Simulation summary

Crystal; Space group; System; Functional; Remark; Energy of the cheapest swap of two unlike atoms [eV]
Ba3InAs3 (barium indium arsenide); Cmce, #64; elements: metals; r²SCAN+rVV10; another defect is cheaper; 2.36
intermetallic ScCoAl5; P4/mmm, #123; elements: metals; r²SCAN; -; 2.75
KZnP (potassium zinc phosphide); P63/mmc, #194; -; r²SCAN; -; 3.56